r2SCAN run on monoclinic Sr₂NbN₃ (C2/c) finished: dimensionless Fröhlich hole–phonon coupling constant = 2.87, binding energy of the hole polaron = 151 meV, effective mass of the hole polaron = 3.9 m_e, average ħω_LO = 50 meV
r2SCAN run on Tl3PO4 (P63) finished: dimensionless Fröhlich hole–phonon coupling constant = 4.19, binding energy of the hole polaron = 131 meV, effective mass of the hole polaron = 4.5 m_e, average ħω_LO = 29 meV
r2SCAN run on monoclinic SrBiCuOSe₂ (P2₁/m) finished: dimensionless Fröhlich hole–phonon coupling constant = 2.71, binding energy of the hole polaron = 68 meV
r2SCAN run on orthorhombic PbReO₄Cl (Pmn2₁) finished: dimensionless Fröhlich hole–phonon coupling constant = 9.11, average ħω_LO = 24 meV
r2SCAN run on orthorhombic scandium(III) selenide (Fddd) finished: dimensionless Fröhlich hole–phonon coupling constant = 0.983, binding energy of the hole polaron = 35 meV, effective mass of the hole polaron = 0.64 m_e, average ħω_LO = 35 meV
r2SCAN run on monoclinic ordered ZnSiAs₁.₅P₀.₅ (C2) finished: dimensionless Fröhlich hole–phonon coupling constant = 0.133, binding energy of the hole polaron = 5.3 meV, average ħω_LO = 40 meV
r2SCAN run on monoclinic LaBi₃Ti₃O₁₂ (Pc) finished: dimensionless Fröhlich hole–phonon coupling constant = 6.28, average ħω_LO = 61 meV
r2SCAN run on monoclinic lithium hexatitanate (C2/m) finished: dimensionless Fröhlich hole–phonon coupling constant = 7.90, average ħω_LO = 88 meV
r²SCAN+rVV10 and r²SCAN run on orthorhombic CsYCdSe₃ (Cmcm) finished: dimensionless Fröhlich hole–phonon coupling constant = 2.38, binding energy of the hole polaron = 52 meV, effective mass of the hole polaron = 1.2 m_e, average ħω_LO = 22 meV
r2SCAN run on Ca3Si2As4 (P21/c) finished: dimensionless Fröhlich hole–phonon coupling constant = 0.777, binding energy of the hole polaron = 23 meV, effective mass of the hole polaron = 0.79 m_e, average ħω_LO = 30 meV
r2SCAN run on orthorhombic scandium(III) sulfide (Fddd) finished: dimensionless Fröhlich hole–phonon coupling constant = 1.29, binding energy of the hole polaron = 61 meV, effective mass of the hole polaron = 0.97 m_e, average ħω_LO = 46 meV
r2SCAN run on tetragonal calcium borohydride (P4₂/m) finished: dimensionless Fröhlich hole–phonon coupling constant = 5.05, binding energy of the hole polaron = 210 meV, effective mass of the hole polaron = 4.5 m_e, average ħω_LO = 39 meV
r2SCAN run on monoclinic SrLa₂F₈ (Cm) finished: dimensionless Fröhlich hole–phonon coupling constant = 9.31, average ħω_LO = 48 meV
r2SCAN run on post-aragonite barium carbonate finished: dimensionless Fröhlich hole–phonon coupling constant = 8.12, average ħω_LO = 40 meV